Simulation summary

| compound | symmetry | functional | result |
|---|---|---|---|
| B20 NiSi | P213 | RPBE | unit cell volume 94.51 Å³; number of atoms in the cell 8 |
| alpha-SrSiO3 | C2/c | r²SCANh | unit cell volume (Z = 12) 889.8 Å³ |
| monoclinic Ag$_{2}$CdPbO$_{4}$ | P2/m | BEEF-vdW | unit cell volume 120.2 Å³; number of formula units Z 1 |
| 2H-AgGaO$_{2}$ | - | PET-MAD-S 1.6 (machine-learned potential) | unit cell volume 95.82 Å³; number of atoms in the cell 8 |
| HfV2O7 | Pa-3 | r²SCAN | unit cell volume 698.8 Å³; number of atoms in the cell 40; volume per atom 17.47 Å³ |
| VFe14Al | Pm-3m | r²SCAN | unit cell volume (16 atoms) 189.4 Å³; volume per atom 11.84 Å³ |
| trigonal Cd$_{6}$S$_{3}$Se$_{2}$Te | P3m1 | GGA-PBE | unit cell volume (12 atoms) 347.5 Å³ |
| trigonal Ir$_{5}$Al$_{7}$ | P3m1 | SevenNet-0 (machine-learned potential) | unit cell volume (12 atoms) 176.7 Å³ |
| triclinic GaSe$_{2}$ | P-1 | r²SCAN+D4 | unit cell volume 155.4 Å³; number of formula units Z 2 |
| orthorhombic Ta$_{2}$TiC$_{3}$ | Immm | GGA-PBE | unit cell volume 130.9 Å³; number of formula units Z 2 |
| BiAl3O6 | Cm | GGA-PBE | unit cell volume (Z = 2) 241.6 Å³ |
| monoclinic Tl$_{2}$MgBr$_{8}$ | C2/c | r²SCAN+rVV10 | unit cell volume 1428 Å³; number of atoms in the cell 44 |
| filled skutterudite Fe4TbP12 | - | r²SCAN | unit cell volume (34 atoms) 466.8 Å³; volume per atom 13.73 Å³ |
| orthorhombic Ru$_{2}$IrCuAl$_{2}$ | F222 | GGA-PBEsol | unit cell volume (24 atoms) 337.0 Å³; volume per atom 14.04 Å³ |
| B2 PdCu | Pm-3m | revTPSS | unit cell volume (Z = 1) 25.92 Å³; volume per atom 12.96 Å³ |
| orthorhombic Nb$_{2}$CuAl | Pmmm | r²SCAN | unit cell volume (Z = 1) 63.01 Å³ |
| trigonal Cs$_{2}$HfZrBr$_{6}$ | P-3m1 | GGA-PBEsol | unit cell volume 314.0 Å³; number of formula units Z 1 |
| monoclinic SnGe$_{3}$C$_{4}$ | Cm | PET-OMat-S (machine-learned potential) | unit cell volume 292.9 Å³; number of atoms in the cell 16 |
| trigonal HgMg$_{5}$Se$_{4}$Te$_{2}$ | P3m1 | r²SCAN | unit cell volume 349.1 Å³; number of atoms in the cell 12; volume per atom 29.09 Å³ |
| rhombohedral CuYTe$_{2}$ | R3m | rVV10 | unit cell volume (hexagonal axes, 12 atoms) 397.2 Å³; volume per atom 33.10 Å³ |
| hexagonal ErTa$_{7}$O$_{19}$ | P-6c2 | r²SCAN | unit cell volume (Z = 2) 662.6 Å³; volume per atom 12.27 Å³ |
| hexagonal HfNbC$_{2}$ | P-6m2 | GGA-PBE | unit cell volume (Z = 2) 97.78 Å³; volume per atom 12.22 Å³ |
| Ca2Pt3Cu | R-3m | SCAN+rVV10 | unit cell volume (hexagonal axes, Z = 3) 312.4 Å³ |
| monoclinic GeSi$_{4}$ | C2/m | PET-OMAD-S (machine-learned potential) | unit cell volume 409.7 Å³; number of formula units Z 4 |
| monoclinic ZrPb$_{2}$ | P2$_{1}$/m | OFR2 | unit cell volume 148.6 Å³; number of atoms in the cell 6 |
| tetragonal SrCaRu$_{2}$O$_{6}$ | P4/mmm | SevenNet-l3i5 (machine-learned potential) | unit cell volume (10 atoms) 123.9 Å³; volume per atom 12.39 Å³ |
| BiSb3Se2Te4 | Imm2 | GGA-PBEsol | unit cell volume (20 atoms) 584.7 Å³ |
| trigonal Na$_{2}$LuIn$_{3}$Te$_{6}$ | P-3m1 | r²SCAN+rVV10 | unit cell volume (12 atoms) 356.5 Å³ |
| MgCdPbZnSe4 | I-4 | HSE | unit cell volume (Z = 2) 464.7 Å³; volume per atom 29.04 Å³ |
| orthorhombic SrCu$_{3}$Al$_{5}$ | Cmcm | r²SCAN | unit cell volume (36 atoms) 635.8 Å³; volume per atom 17.66 Å³ |
| orthorhombic Ca$_{2}$Ge | - | r²SCAN+rVV10 | unit cell volume 328.6 Å³; number of atoms in the cell 12 |
| K2WOCl5 | I4mm | MACE-MPA-0 (machine-learned potential) | unit cell volume (18 atoms) 519.7 Å³ |